First-principles data

## TlSe-type InGaTe2 (I4/mcm)
rev-vdW-DF2 results
volume of the conventional unit cell: 478.9 Å³
number of formula units Z: 4

## NbAl$_2$ (P2/m, monoclinic)
r2SCAN results
unit-cell volume: 98.90 Å³
number of formula units Z: 2

## Cd$_3$S$_2$Se (Imm2, orthorhombic)
r2SCAN results
cell volume: 318.7 Å³
number of formula units Z: 2

## Ti4NbRu5 (P4/mmm)
r2SCAN results
unit-cell volume: 146.7 Å³
number of formula units Z: 1

## TaW$_5$Re (Fmm2, orthorhombic)
r2SCAN results
volume of the unit cell: 447.8 Å³
number of formula units Z: 4

## LaPt2Ag2 (Fmmm)
HSE06 results
conventional cell volume: 420.3 Å³
number of atoms in the cell: 20

## Cu2BeSiTe4 (I-4)
HSE06 results
conventional cell volume (Z = 2): 402.6 Å³
volume per atom: 25.16 Å³

## hcp Pt
EAM (force field) results
cell volume: 30.48 Å³
number of atoms in the cell: 2

## KAu$_2$As (I$\bar{4}$2d, tetragonal)
PET-OMat-S (machine-learned potential) results
unit-cell volume: 545.1 Å³
number of atoms in the cell: 16
volume per atom: 34.07 Å³

## AgF$_2$ (I4/mcm, tetragonal)
r²SCAN+SOC results
cell volume: 331.2 Å³
number of atoms in the cell: 24

## Sr2HfRuO6 (P4/mcc, No. 124)
MACE-MPA-0 (machine-learned potential) results
cell volume V: 266.7 Å³
number of atoms in the cell: 20

## KEuHgBi (F-43m)
r²SCAN+rVV10 results
volume of the unit cell (Z = 4): 513.9 Å³
volume per atom: 32.12 Å³

## Rb$_2$InBiCl$_6$ (R3, rhombohedral)
vdW-DF3-opt1 results
remark: doubtful: it relaxed to a cell whose proportions differ from the given one's by over 8%
unit-cell volume (hexagonal axes): 984.9 Å³
number of atoms in the cell: 30

## KHClI (Pm, monoclinic)
r2SCAN results
unit cell volume: 148.4 Å³
number of formula units Z: 1

## L21 Ru$_2$HfSn
r²SCAN+D4 results
volume of the conventional unit cell: 261.0 Å³
number of formula units Z: 4

## BaSrNb$_2$O$_6$ (P4/mmm, tetragonal)
SevenNet-l3i5 (machine-learned potential) results
conventional cell volume: 140.2 Å³
number of atoms in the cell: 10

## Nb$_2$Mo$_4$RhPt (Pmmm, orthorhombic)
r2SCAN results
volume of the unit cell: 127.3 Å³
number of formula units Z: 1
volume per atom: 15.92 Å³

## C17H12Mn2O5 (Pmn21)
r²SCAN+rVV10 results
unit cell volume (72 atoms): 709.9 Å³
volume per atom: 9.860 Å³

## InBNP (P3m1)
MACE-MPA-0 (machine-learned potential) results
cell volume V: 56.86 Å³
number of atoms in the cell: 4
volume per atom: 14.21 Å³

## Sn$_3$C$_2$ (Imm2, orthorhombic)
rev-vdW-DF2 results
unit-cell volume: 380.8 Å³
number of atoms in the cell: 20

## PdIn (R$\bar{3}$m, rhombohedral)
PBE results
unit cell volume (hexagonal axes, Z = 3): 113.9 Å³

## Ga4Al3P6As (R3m)
r2SCAN results
unit cell volume (hexagonal axes, Z = 3): 868.1 Å³
volume per atom: 20.67 Å³

## rock-salt YS
HSEsol results
cell volume: 162.6 Å³
number of atoms in the cell: 8

## MgZn2Se2Te (Cmc21)
MACE-MPA-0 (machine-learned potential) results
volume of the unit cell: 646.3 Å³
number of atoms in the cell: 24
volume per atom: 26.93 Å³